Calculated properties

r²SCAN+rVV10 shifted to the HSE06 gap gives FeCs2Te2 (space group Ibam, no. 72) a refractive index at 589 nm (along a) of 2.14, a refractive index at 589 nm (along b) of 2.16 and a refractive index at 589 nm (along c) of 3.06.

r²SCAN shifted to the HSE06 gap predicts that PrNbO4 (space group C2/c) has a refractive index at 589 nm (along b) of 2.07, a refractive index at 589 nm (nearly perpendicular to the bc plane) of 2.11 and a refractive index at 589 nm (at 6° from c) of 2.16.

r²SCAN shifted to the HSE06 gap gives IrCuS2 (space group C2/m, no. 12) a refractive index at 589 nm (at 5° from a) of 4.04, a refractive index at 589 nm (nearly perpendicular to the ab plane) of 4.22 and a refractive index at 589 nm (along b) of 4.69.

r²SCAN shifted to the HSE06 gap gives Na3B5O8S (space group P21/c) a refractive index at 589 nm (at 37° from a) of 1.62, a refractive index at 589 nm (along b) of 1.66 and a refractive index at 589 nm (at 33° from c) of 1.68.

r²SCAN+rVV10 shifted to the HSE06 gap gives PuGaIn2I6 (space group R3, no. 146) a refractive index at 589 nm (across c) of 2.50 and a refractive index at 589 nm (along c) of 2.39.

r²SCAN+rVV10 shifted to the HSE06 gap predicts that C13H19ClO3 (space group P-1, no. 2) has a refractive index at 589 nm (at 46° from c) of 1.63, a refractive index at 589 nm (at 14° from b) of 1.65 and a refractive index at 589 nm (at 44° from c) of 1.68.

r²SCAN shifted to the HSE06 gap predicts that GdCl2F (space group C2/c) has a refractive index at 589 nm (along b) of 1.74, a refractive index at 589 nm (at 11° from c) of 1.76 and a refractive index at 589 nm (at 31° from a) of 1.80.

r²SCAN shifted to the HSE06 gap+SOC predicts that NaKTeBr6 (space group P312, no. 149) has a refractive index at 589 nm (across c) of 2.30 and a refractive index at 589 nm (along c) of 2.29.

r²SCAN shifted to the HSE06 gap gives La5TlS8 (space group I-4, no. 82) a refractive index at 589 nm (across c) of 2.94 and a refractive index at 589 nm (along c) of 2.91.

r²SCAN+U shifted to the HSE06 gap predicts that Mg3Mn3As4O16 (space group P2_1/c, no. 14) has a refractive index at 589 nm (at 9° from a) of 1.74, a refractive index at 589 nm (along b) of 1.77 and a refractive index at 589 nm (nearly perpendicular to the ab plane) of 1.78.

r²SCAN+U shifted to the HSE06 gap predicts that Mg2Mn3O8 (space group R-3m) has a refractive index at 589 nm (across c) of 2.43 and a refractive index at 589 nm (along c) of 2.27.

r²SCAN+rVV10 shifted to the HSE06 gap gives CeKTeBr2 (space group Cmcm, no. 63) a refractive index at 589 nm (along a) of 2.20, a refractive index at 589 nm (along b) of 1.95 and a refractive index at 589 nm (along c) of 2.19.

r²SCAN+rVV10 shifted to the HSE06 gap predicts that C16H17ClO6 (space group C2, no. 5) has a refractive index at 589 nm (along c) of 1.65, a refractive index at 589 nm (along b) of 1.71 and a refractive index at 589 nm (perpendicular to the bc plane) of 1.81.

r²SCAN+rVV10 shifted to the HSE06 gap predicts that AlCs6Sb3 (space group P2_1/m, no. 11) has a refractive index at 589 nm (along b) of 2.96, a refractive index at 589 nm (at 23° from c) of 3.21 and a refractive index at 589 nm (at 11° from a) of 3.63.

r²SCAN+rVV10 shifted to the HSE06 gap gives CdRbCsCl4 (space group I4mm, no. 107) a refractive index at 589 nm (across c) of 1.70 and a refractive index at 589 nm (along c) of 1.71.

r²SCAN+rVV10 shifted to the HSE06 gap gives C16H13BrO2S (space group P-1, no. 2) a refractive index at 589 nm (at 21° from a) of 1.63, a refractive index at 589 nm (at 35° from b) of 1.96 and a refractive index at 589 nm (at 18° from c) of 2.36.

r²SCAN shifted to the HSE06 gap predicts that Tb3ONSe2 (space group C2/m, no. 12) has a refractive index at 589 nm (at 40° from a) of 2.52, a refractive index at 589 nm (at 48° from c) of 2.59 and a refractive index at 589 nm (along b) of 2.61.

r²SCAN shifted to the HSE06 gap gives Na3TaF8 (space group C2/c) a refractive index at 589 nm (along b) of 1.46, a refractive index at 589 nm (at 45° from a) of 1.48 and a refractive index at 589 nm (at 14° from c) of 1.49.

r²SCAN shifted to the HSE06 gap predicts that Ca2B8O15H2 (space group P-1, no. 2) has a refractive index at 589 nm (at 9° from c) of 1.57, a refractive index at 589 nm (nearly perpendicular to the ac plane) of 1.60 and a refractive index at 589 nm (nearly perpendicular to the bc plane) of 1.62.

r²SCAN+rVV10 shifted to the HSE06 gap predicts that NaLiPaTe3 (space group Cmcm) has a refractive index at 589 nm (along a) of 2.77, a refractive index at 589 nm (along b) of 2.55 and a refractive index at 589 nm (along c) of 2.67.

r²SCAN+U shifted to the HSE06 gap gives UAcCa2O6 (space group R3, no. 146) a refractive index at 589 nm (across c) of 1.97 and a refractive index at 589 nm (along c) of 1.96.

r²SCAN+rVV10 shifted to the HSE06 gap gives C16H12N2O3 (space group P-1, no. 2) a refractive index at 589 nm (at 38° from b) of 1.59, a refractive index at 589 nm (at 16° from a) of 2.13 and a refractive index at 589 nm (at 45° from c) of 2.19.

r²SCAN shifted to the HSE06 gap predicts that LiYHfS4 (space group Imma) has a refractive index at 589 nm (along a) of 2.67, a refractive index at 589 nm (along b) of 2.48 and a refractive index at 589 nm (along c) of 2.58.

r²SCAN shifted to the HSE06 gap predicts that RbGa3Se2O6F6 (space group P6_3mc, no. 186) has a refractive index at 589 nm (across c) of 1.66 and a refractive index at 589 nm (along c) of 1.58.